First-principles data

- Mg3(BO3)F3 (P63/m): Boltzmann equation in the hybrid HSE06 fractional contribution of the wave-like channel to κph at T = 300 K (BTE, HSE06 force constants) 5.38 %, highest-to-lowest directional ratio of lattice thermal conductivity κl at 300 K obtained by solving the BTE with HSE06 2.49, smallest principal value of the HSE06 BTE lattice thermal conductivity tensor at 300 K 7.50 W/mK, mode-averaged relative phonon linewidth ⟨Γ/ω⟩ (HSE06 + BTE, 300 K) 1.11 %, direction-averaged lattice thermal conductivity κ_lat at 300 K from the HSE06 phonon BTE 11.24 W/mK, κl,avg (HSE06, T = 300 K, grain size 20 nm) 5.71 W/mK